DFT results

Calculations on SrCu2O2 (space group I41/amd) with PBE0 yield a unit cell volume (20 atoms) of 295.8 Å³ and a volume per atom of 14.79 Å³.

Calculations on monoclinic barium protactinium bromide Ba₂PaBr₈ (space group #12) with r2SCAN+rVV10 yield a volume of the unit cell of 879.1 Å³ and a number of atoms in the cell of 22.

With SOGGA, we obtain for rhombohedral In₆AlAs₆Bi (space group #160) a cell volume (hexagonal axes) of 1192 Å³ and a number of atoms in the cell of 42.

With DFT-PBE, we obtain for tetragonal Cs₂LiLaCl₆ (cesium lithium lanthanum chloride) (space group #139) a cell volume V (20 atoms) of 637.0 Å³.